Calculated properties

Ag3ZnF6 in P21/c; DFT-r2SCAN; net spin moment 0.00 μB per atom
GdGeSbO6 in P312; DFT-r2SCAN; net spin moment 0.78 μB per atom
Bi2MgMnO6 in R3; r²SCAN+U; net spin moment 0.00 μB per atom
Cu3FeTa3O12 in R-3; r²SCAN+U (remark: the magnetic order is undecided); net spin moment 0.11 μB per atom
NaInTe2 in I4/mcm; r²SCAN+rVV10; net spin moment 0.00 μB per atom
H4NiO2Br2 in C2/m; HLE16; net spin moment 0.22 μB per atom
Ni5Cu7 in P-3m1; DFT-r2SCAN (remark: the magnetic order is undecided); net spin moment 0.29 μB per atom
BeScAlTiO6 in Pna21; DFT-r2SCAN; net spin moment 0.00 μB per atom
SrZnGaSi5As2 in P-3m1; DFT-r2SCAN; net spin moment 0.00 μB per atom
Ag2CoScF7 in Imma; r²SCAN+U; net spin moment 0.00 μB per atom
KUH2Cl8 in P-1; r²SCAN+rVV10; net spin moment 0.08 μB per atom
PbMg7PdSn15O40 in Pm; DFT-HSE06; net spin moment 0.00 μB per atom
C8H11ClCuN2O3S in P-1; r²SCAN+rVV10; net spin moment 0.04 μB per atom
BaMnZnF6 in P312; DFT-r2SCAN; net spin moment 0.56 μB per atom
Rb2RhBr2F4 in I4/mmm; DFT-r2SCAN; net spin moment 0.11 μB per atom
KYb(NH2)4 in C2/c; DFT-r2SCAN; net spin moment 0.07 μB per atom
ordered K1.5Na0.5BO3 in P-3m1; DFT-r2SCAN; net spin moment 0.00 μB per atom
Ni6Cu5Ga in Immm; DFT-r2SCAN; net spin moment 0.00 μB per atom
Tl-1212 TlBa2YCu2O7; r²SCAN+U; net spin moment 0.00 μB per atom
HfCrFe in Imma; DFT-r2SCAN; net spin moment 0.59 μB per atom
La10NiSi5 in Fmm2; DFT-r2SCAN; net spin moment 0.00 μB per atom
Hf4NbFe5 in P4/mmm, spins ferromagnetic; MGGAC; net spin moment 0.10 μB per atom
UPdIn in P-62m, (10-10) surface, 6.2 Å film; DFT-r2SCAN; net spin moment 1.03 μB per atom
Sc5Sb3S in P63/mcm; DFT-r2SCAN; net spin moment 0.00 μB per atom